First-principles data

* Eu1 O6 Pt1 Sb1 (P-31c, no. 163): r²SCAN sizes of spin moments (with spin-orbit coupling, Eu) 6.03 μB, net spin moment (with spin-orbit coupling) 6.00 μB per formula unit
* Co1 Mo1 Si1 (F-43m, no. 216): HSE calculated band gap 0.00 eV
* Cu2Se (P4212): r²SCAN interband ε2 (0.5 eV) 16, interband ε2 (0.75 eV) 9.5, interband ε2 (1 eV) 7.2, interband ε2 (1.25 eV) 6.2, interband ε2 (1.5 eV) 6.1, interband ε2 (2 eV) 5.3
* film of hexagonal MoC(10-10) on hexagonal AlB₂(10-11): r2SCAN+rVV10 work of separation 3.73 J/m², shortest distance across 1.58 Å, contact potential 0.83 eV
* Mg1 Mn1 Se2 (R-3m, no. 166): r2SCAN + spin-orbit coupling magnetic anisotropy constant 0.024 MJ/m³, magnetic anisotropy energy 0.012 meV per magnetic atom
* Mn1 Ru1 Ta2 (P4/mmm, no. 123): r²SCAN absorption of a small sphere in water (400 to 700 nm) 7.6 μm²/μm³, absorption of a small sphere in water (700 to 1350 nm) 5.0 μm²/μm³
* Ca1 Ge3 (R-3m, no. 166): r²SCAN mean Bader charge (Ca) 1.37 e, mean Bader charge (Ge) -0.46 e
* F2 O10 Pb1 Ta3 Te1 Tl1 (P2₁2₁2₁, no. 19): r²SCAN lattice thermal conductivity in its best direction at 300 K by the Boltzmann equation in r2SCAN 0.75 W/(m K)
* Ag2 Al1 (Cm, no. 8): r²SCAN lowest optical phonon at the zone centre (negative if imaginary) 66.97 cm⁻¹
* Ba1 O4 Sr3 (Cmmm, no. 65): r²SCAN rms displacement along one axis at 0 K (Ba) 0.036 Å, rms displacement along one axis at 0 K (Sr) 0.040 Å, rms displacement along one axis at 0 K (O) 0.065 Å
* Sr3LaSb3 (Cc): r2SCAN+rVV10 elastic constant (C44) 34.7 GPa, elastic constant (C55) 21.5 GPa, elastic constant (C66) 21.6 GPa, elastic constant (C15) -0.6 GPa, elastic constant (C25) 0.2 GPa, elastic constant (C35) -0.3 GPa
* Be1 Cd1 S2 (P-4m2, no. 115), 300 K: r²SCAN frequency below which heat is carried in 100 nm grains (50%) 87 cm-1, frequency below which heat is carried in 100 nm grains (90%) 235 cm-1
* MoBr₃ (molybdenum tribromide) (R-3c, no. 167): a study of an altermagnet's splitting in HSE06 (with r2SCAN+rVV10's k-mesh correction) (remark: from a coarse k-mesh) mean altermagnetic splitting in HSE06 0.045 eV
* KAlSiO4 (I-4): SevenNet-0+D3(BJ) (machine-learned potential) lowest optical phonon at the zone centre (negative if imaginary) 83.08 cm⁻¹
* C13H8BrClFNO (P-1): r2SCAN+rVV10 nearest neighbours (C–Cl) 1.74 Å, nearest neighbours (C–Br) 1.89 Å
* Cu1 In1 Mg2 S4 (I-42m, no. 121), N on the S site (N_S): r2SCAN with HSE06 band edges (remark: further charges may be stable) zero phonon line (electron capture at charge 0) 1.39 eV, relaxation energy (electron capture at charge 0) 0.28 eV, mean phonon energy (electron capture at charge 0) 45 meV, lower bound on the Huang Rhys factor (electron capture at charge 0) 6.3, classical barrier to nonradiative capture (electron capture at charge 0) 1.11 eV, emission peak if radiative (electron capture at charge 0) 1.11 eV
* Co1 Ir2 Mo1 (Cmcm, no. 63): r²SCAN states at the Fermi level per eV per atom of its element (Mo 4d) 0.64, states at the Fermi level per eV per atom of its element (Co 3d) 0.43, states at the Fermi level per eV per atom of its element (Ir 5d) 0.40
* Ba1 Ca1 Ga1 Ge1 N1 (P2₁/m, no. 11): r²SCAN formation energy -0.75 eV/atom
* Bi1 In1 O4 (P2/c, no. 13): HSE06+D3 calculated band gap 1.44 eV
* Ag2 Li1 P2 Y1 (P-3m1, no. 164): MACE-MPA-0 (machine-learned potential) volume 17.7 Å³/atom
* S1 Se3 Sr4 (P4/mmm, no. 123): GGA-PBEsol elastic constant C13 15.56 GPa, elastic constant C33 110.4 GPa, elastic constant C44 22.44 GPa, Poisson's ratio (Hill average) 0.234, longitudinal speed of sound in a polycrystal 4.443 km/s, transverse speed of sound in a polycrystal 2.617 km/s
* alpha-quartz SiO2 (P3221), C on Si's site next to N on O's site: r²SCAN transition level above valence band (0/-1) 3.03 eV
* Sr2Bi2O2Te3 (C2/m), neutral O vacancy, 27-atom cell: HSE calculated widest gap near the Fermi level 0.948 eV, calculated gap between filled and empty levels 0.948 eV
* C3 Ga1 N1 Si3 (Pm, no. 6): HSE calculated smallest direct gap 4.242 eV